{"formula": "tantalum disulphide (TaS2)", "sg": "#166", "xc": "r²SCAN+rVV10", "cell volume (hexagonal axes) [Å³]": 354.2, "number of formula units Z": 6, "volume per atom [Å³]": 19.68}
{"formula": "Ga12Mg17", "sg": "#217", "xc": "r²SCAN", "volume of the unit cell [Å³]": 1117, "number of atoms in the cell": 58}
{"formula": "C2TiV", "sg": "#123", "xc": "r²SCAN", "volume of the conventional unit cell [Å³]": 37.92, "number of atoms in the cell": 4, "volume per atom [Å³]": 9.480}
{"formula": "chalcopyrite As2BeSn", "xc": "HSE06", "volume of the conventional unit cell [Å³]": 353.4, "number of formula units Z": 4}
{"formula": "Cl6LiNbRb2", "sg": "#12", "xc": "r²SCAN+rVV10", "conventional cell volume (40 atoms) [Å³]": 1016}
{"formula": "O7Pb2Sr3", "sg": "#63", "xc": "r²SCAN", "conventional cell volume [Å³]": 752.7, "number of formula units Z": 4, "volume per atom [Å³]": 15.68}
{"formula": "BaO6RhTe", "sg": "#149", "xc": "r²SCAN", "cell volume (9 atoms) [Å³]": 137.9}
{"formula": "HfZn", "sg": "#221", "xc": "PBEsol", "conventional cell volume (Z = 1) [Å³]": 34.54}